Calculated properties

Rb4Ce3BiS8 (R-3m) by r2SCAN+rVV10 -> cell volume per atom 29.3 Å³ per atom
Mg-Ga compound Mg5Ga4 (#12) by r2SCAN -> cell volume per atom 20.0 Å³ per atom
copper gold telluride (CuAuTe2) (#156) by LDA -> cell volume per atom 25.7 Å³ per atom
Ni-Rh compound Ni4Rh (#87) by SevenNet-l3i5 (machine-learned potential) -> cell volume per atom 11.7 Å³ per atom